Task: estimate the DFT-r2SCAN result for CuSc4S2 (Cmcm, #63).
Answer: electronic DOS at the Fermi energy 0.43 per eV per atom

Task: estimate the DFT-r2SCAN result for GaIrNb14 (Cmmm, #65).
Answer: electronic DOS at the Fermi energy 0.81 per eV per atom